{"compound": "Ta7Cu3O19", "space_group": "P63/m, hexagonal", "method": "r2SCAN+rVV10", "unit cell volume (Z = 2) [Å³]": 674.0}
{"compound": "MoVI6", "space_group": "P-31m, trigonal", "method": "vdW-DF-cx", "unit cell volume [Å³]": 272.3, "number of formula units Z": 1}
{"compound": "Ca2LaAl3Sn2O12", "space_group": "I41/acd", "method": "r2SCAN+rVV10", "unit cell volume (Z = 8) [Å³]": 1958}
{"compound": "Hg2CuSrF8", "space_group": "P-1, triclinic", "method": "r2SCAN", "unit cell volume [Å³]": 172.2, "number of atoms in the cell": 12, "volume per atom [Å³]": 14.35}
{"compound": "SnTe", "space_group": "I4/mmm, tetragonal", "method": "SCAN+rVV10", "unit cell volume [Å³]": 259.2, "number of formula units Z": 4, "volume per atom [Å³]": 32.40}
{"compound": "ilmenite-type SnMgO3", "method": "rigid-ion Morse (force field)", "unit cell volume (hexagonal axes) [Å³]": 343.6, "number of formula units Z": 6, "volume per atom [Å³]": 11.45}
{"compound": "YCdAsSe", "space_group": "R3m, rhombohedral", "method": "PBEsol", "unit cell volume (hexagonal axes, 12 atoms) [Å³]": 367.2, "volume per atom [Å³]": 30.60}
{"compound": "Na2GeRuO6", "space_group": "P1", "method": "r2SCAN", "unit cell volume (10 atoms) [Å³]": 118.1}
{"compound": "Au6Pd5Mg", "space_group": "Cmmm, orthorhombic", "method": "r2SCAN", "unit cell volume [Å³]": 390.0, "number of formula units Z": 2}
{"compound": "La3YO6", "space_group": "R-3", "method": "r2SCAN+rVV10", "unit cell volume (hexagonal axes) [Å³]": 1041, "number of formula units Z": 6, "volume per atom [Å³]": 17.35}
{"compound": "Zr2Y3Sb3", "space_group": "P63/mcm, hexagonal", "method": "PBEsol", "unit cell volume [Å³]": 389.3, "number of formula units Z": 2}
{"compound": "Sc2Th3N6", "space_group": "R-3c", "method": "r2SCAN", "unit cell volume (hexagonal axes, Z = 6) [Å³]": 951.7}
{"compound": "BiSe2", "space_group": "P-1, triclinic", "method": "PET-MAD-S 1.6+D3(BJ) (machine-learned potential)", "unit cell volume (6 atoms) [Å³]": 176.1, "volume per atom [Å³]": 29.35}
{"compound": "CuWTi", "space_group": "I4mm, tetragonal", "method": "r2SCAN", "unit cell volume [Å³]": 87.59, "number of formula units Z": 2, "volume per atom [Å³]": 14.60}
{"compound": "Au3K3Sb2", "space_group": "R-3m, rhombohedral", "method": "MACE-MPA-0 (machine-learned potential)", "unit cell volume (hexagonal axes) [Å³]": 767.7, "number of atoms in the cell": 24}
{"compound": "GaInP2", "space_group": "R3m, rhombohedral", "method": "GFN1-xTB (tight binding)", "unit cell volume (hexagonal axes, 24 atoms) [Å³]": 579.1}
{"compound": "ZnPd3Ag2", "space_group": "P4/mmm, tetragonal", "method": "r2SCAN", "unit cell volume [Å³]": 92.08, "number of atoms in the cell": 6}
{"compound": "C12H30Cl2N2NiO6", "space_group": "P-1, triclinic", "method": "r2SCAN+rVV10", "unit cell volume [Å³]": 420.8, "number of formula units Z": 1}
{"compound": "AlIn3Se3S", "space_group": "P1, triclinic", "method": "r2SCAN+D3(BJ)", "unit cell volume (8 atoms) [Å³]": 220.3}
{"compound": "HgSb2SeSCl2", "space_group": "Cm, monoclinic", "method": "r2SCAN", "unit cell volume (Z = 2) [Å³]": 405.7, "volume per atom [Å³]": 28.98}
{"compound": "BaPbB2O6", "space_group": "R-3, rhombohedral", "method": "r2SCAN+rVV10", "unit cell volume (hexagonal axes) [Å³]": 406.8, "number of atoms in the cell": 30}
{"compound": "Rb3Y2As3O12", "space_group": "Ia-3d, cubic", "method": "r2SCAN", "unit cell volume (Z = 8) [Å³]": 2474}
{"compound": "Sn2Pd2U", "space_group": "I4/mmm, tetragonal", "method": "MACE-MPA-0 (machine-learned potential)", "remark": "doubtful: it relaxed to a cell whose proportions differ from the given one's by over 8%", "unit cell volume [Å³]": 222.1, "number of atoms in the cell": 10}
{"compound": "Tl2Y2SSe3", "space_group": "P3m1, trigonal", "method": "PET-OMAD-S (machine-learned potential)", "unit cell volume (8 atoms) [Å³]": 216.3, "volume per atom [Å³]": 27.04}
{"compound": "SnInCu2", "space_group": "Amm2, orthorhombic", "method": "r2SCAN", "unit cell volume (Z = 2) [Å³]": 142.2}
{"compound": "NiAs-type MgS", "space_group": "P63/mmc", "method": "r2SCAN+rVV10", "unit cell volume (4 atoms) [Å³]": 70.16}
{"compound": "YNaO2", "space_group": "R-3m, rhombohedral", "method": "MACE-MPA-0+D3(BJ) (machine-learned potential)", "unit cell volume (hexagonal axes, 12 atoms) [Å³]": 165.7}
{"compound": "Zn2MgSi2GeP6", "space_group": "Cm, monoclinic", "method": "SevenNet-l3i5 (machine-learned potential)", "unit cell volume (Z = 2) [Å³]": 499.6}
{"compound": "Ga5InN6", "space_group": "Cm, monoclinic", "method": "PBE", "unit cell volume (24 atoms) [Å³]": 298.6, "volume per atom [Å³]": 12.44}
{"compound": "MoWGe", "space_group": "P3m1, trigonal", "method": "PBEsol", "unit cell volume (Z = 1) [Å³]": 46.21}
{"compound": "SbNO", "space_group": "P32", "method": "PET-OMat-S+D3(BJ) (machine-learned potential)", "unit cell volume (9 atoms) [Å³]": 143.1}
{"compound": "AlTi4Mg3", "space_group": "P4/mmm, tetragonal", "method": "HISS", "unit cell volume (Z = 1) [Å³]": 142.2}